Simulation summary

| crystal | symmetry | method | remark | result |
|---|---|---|---|---|
| Zn2InTaN4 | #31 | r2SCAN | signs depend on the cell's orientation | second-harmonic coefficient (d33) 14.1 pm/V; second-harmonic coefficient (d31) -9.53 pm/V; second-harmonic coefficient (d32) -8.01 pm/V |
| LaSi3N5 | #19 | r2SCAN | signs depend on the cell's orientation | second-harmonic coefficient (d14) -2.93 pm/V |
| MgHg2Se2S | #36 | r2SCAN | signs depend on the cell's orientation | second-harmonic coefficient (d33) 47.7 pm/V; second-harmonic coefficient (d32) -31.4 pm/V; second-harmonic coefficient (d31) -27.5 pm/V |
| TaTeO5 | #1 | r2SCAN | signs depend on the cell's orientation | second-harmonic coefficient (d33) 1.57 pm/V; second-harmonic coefficient (d14) -1.01 pm/V; second-harmonic coefficient (d32) -0.83 pm/V; second-harmonic coefficient (d22) 0.06 pm/V |
| (H3O)LiSO4 | #33 | r2SCAN | signs depend on the cell's orientation | second-harmonic coefficient (d32) -0.35 pm/V; second-harmonic coefficient (d33) 0.22 pm/V; second-harmonic coefficient (d31) -0.15 pm/V |
| ZnSiAsP | I212121 | r2SCAN | signs depend on the cell's orientation | second-harmonic coefficient (d14) -67.5 pm/V |
| Ba3Nb6Si4O26 | #189 | r2SCAN | signs depend on the cell's orientation | second-harmonic coefficient (d11) 1.43 pm/V |
| BaSi7P10 | #1 | r2SCAN | signs depend on the cell's orientation | second-harmonic coefficient (d11) -78.8 pm/V; second-harmonic coefficient (d23) -78.6 pm/V; second-harmonic coefficient (d31) 56.0 pm/V; second-harmonic coefficient (d32) 44.3 pm/V; second-harmonic coefficient (d12) 43.1 pm/V; second-harmonic coefficient (d33) -39.0 pm/V |